Simulation summary

orthorhombic WMoSi2 (space group Imm2, no. 44) by SevenNet-l3i5 (machine-learned potential) -> lowest optical phonon frequency at Γ (imaginary shown as negative) 40.24 cm^-1
tetragonal MgRh2Al (space group P4/mmm, no. 123) by hybrid DFT (HSE06) -> lowest optical phonon frequency at Γ (imaginary shown as negative) 140.6 cm^-1
hexagonal Ni3Sn, (10-10)-plane biaxial strain: -1.6% by DFT (r2SCAN) -> lowest optical phonon frequency at Γ (imaginary shown as negative) 100.2 cm^-1
hexagonal Ti2InC (space group P63/mmc, no. 194), -2.25% axial strain along [0001] at fixed cross-section by DFT (PBEsol) -> lowest optical phonon frequency at Γ (imaginary shown as negative) 72.90 cm^-1
Y4CGa2 (space group I4/mmm) by DFT (PBEsol) -> lowest optical phonon frequency at Γ (imaginary shown as negative) 83.17 cm^-1
orthorhombic MoW3 (space group Immm, no. 71), (010)-plane biaxial strain: -2% by EAM (force field) -> lowest optical phonon frequency at Γ (imaginary shown as negative) 140.6 cm^-1
monoclinic Pb4SSe2Te (space group P2/m, no. 10) by GFN1-xTB (tight binding) -> lowest optical phonon frequency at Γ (imaginary shown as negative) -74.52 cm^-1
orthorhombic Mg3V2O8 (magnesium orthovanadate) (space group Cmce, no. 64), (001)-plane biaxial strain: +1% by DFT (PBEsol) -> lowest optical phonon frequency at Γ (imaginary shown as negative) 137.0 cm^-1, average high-frequency dielectric constant 3.783, n∞ (orientational average) 1.945
tetragonal Co4Ni4AsP3 (space group I4mm, no. 107), at a pressure of 2.5 GPa by DFT (r2SCAN) -> lowest optical phonon frequency at Γ (imaginary shown as negative) 45.89 cm^-1
monoclinic CdHgZn2Se4 (space group Cm, no. 8), ε_[100] = -1%, uniaxial by PET-MAD-S 1.6+D3(BJ) (machine-learned potential) -> lowest optical phonon frequency at Γ (imaginary shown as negative) 25.00 cm^-1
hexagonal Al (aluminum) (space group P6/mmm, no. 191) by EAM (force field) -> lowest optical phonon frequency at Γ (imaginary shown as negative) 33.32 cm^-1
tetragonal V2CO (space group P4/mmm, no. 123) by DFT (PBEsol) (remark: not the ground state) -> lowest optical phonon frequency at Γ (imaginary shown as negative) -154.6 cm^-1